DFT results

crystal & space group & theory & J$_{s}$ [T] & spin polarisation at the Fermi level [%] \\
\hline
orthorhombic Sn₄Pd₂Ce & Cmcm & DFT-r2SCAN & 0.080 & 4 \\
YSc$_{2}$Ga & Cmcm, no. 63 & DFT-r2SCAN & 0.26 & 24 \\